First-principles data

## cubic PtTi3 in No. 223
LDA results
D(E) averaged from about 0.4 eV below to about 0.4 eV above EF: 1.276 states/eV per atom

## orthorhombic ZrHf5C3N3 in No. 38
MS0 results
D(E) averaged from about 0.4 eV below to about 0.4 eV above EF: 0.212 states/eV per atom

## Y2ZnSb4 in P-4m2, neutral Zn-on-Sb antisite (site 2 of 3), 28-atom cell
HSE06 results
D(E) averaged from about 0.4 eV below to about 0.4 eV above EF: 0.244 states/eV per atom

## orthorhombic Ge2SnPbC2 in No. 44, 1/1 SL
MS-B86bl results
remark: doubtful: the cells may differ in a second way, such as a distortion that only some of them made, so their differences needn't come from the stated change
D(E) averaged from about 0.4 eV below to about 0.4 eV above EF: 0.260 states/eV per atom

## orthorhombic Ni2Si in No. 62, under uniaxial strain of +2% in the [010] direction
r²SCAN+rVV10 results
D(E) averaged from about 0.4 eV below to about 0.4 eV above EF: 0.406 states/eV per atom
strain energy Es: 3.414 meV/atom
uniaxial stress σ (positive in tension): 5.146 GPa

## cubic GaCoFeV in No. 216
PBEsol results
D(E) averaged from about 0.4 eV below to about 0.4 eV above EF: 0.866 states/eV per atom
spin polarisation near the Fermi level: 43.23 %
largest on-site spin moment: 0.544 μ_B

## monoclinic ReMoS3Te in No. 6, P substitutional on S (site 1 of 3), 16.7% P doping
HISS+SOC results
D(E) averaged from about 0.4 eV below to about 0.4 eV above EF: 0.228 states/eV per atom

## hcp Ag in P63/mmc
HISS results
D(E) averaged from about 0.4 eV below to about 0.4 eV above EF: 0.232 states/eV per atom
VRH shear modulus G: 27.73 GPa
Young's modulus (Voigt–Reuss–Hill average): 75.34 GPa
elastic stiffness c11: 134.2 GPa
elastic stiffness c12: 80.61 GPa
elastic stiffness c13: 55.74 GPa
expt.: Ag (Fm-3m): shear modulus = 30.3 GPa (293 K, isotropic aggregate); Ag (phase not stated): Young's modulus = 80 GPa (polycrystal, 77 K, tape vacuum annealed at 800 C, mainly {110}<uvw> texture, tensile test)

## monoclinic Sc6As2Se3S in No. 5
r2SCAN results
D(E) averaged from about 0.4 eV below to about 0.4 eV above EF: 0.459 states/eV per atom
VRH shear modulus G: 55.49 GPa
Young's modulus (Voigt–Reuss–Hill average): 138.0 GPa
formation energy referenced to the Immm phases of Sc3AsSe2 and Sc3AsS2: 1.357 meV/atom
isotropic Poisson ratio (VRH): 0.244
isotropic aggregate VP: 5.862 km/s

## monoclinic Co2FeVTa2 in No. 12
r²SCAN+SOC results
D(E) averaged from about 0.4 eV below to about 0.4 eV above EF: 1.078 states/eV per atom
formation energy referenced to the R-3m phases of Ta2VFe3 and Ta2VCo3: 45.62 meV/atom

## rhombohedral FeSc3Se6 in No. 148
PBEsol results
D(E) averaged from about 0.4 eV below to about 0.4 eV above EF: 0.455 states/eV per atom
spin polarisation near the Fermi level: -63.27 %
VRH shear modulus G: 20.19 GPa
Young's modulus (Voigt–Reuss–Hill average): 54.58 GPa
elastic stiffness c11: 77.19 GPa
elastic stiffness c12: 42.27 GPa

## orthorhombic CoK2Te2 in No. 72, spin-restricted
vdW-DF2 results
remark: doubtful: the average over energy may be far from the value at the Fermi level itself, and can even change the other way
D(E) averaged from about 0.4 eV below to about 0.4 eV above EF: 0.954 states/eV per atom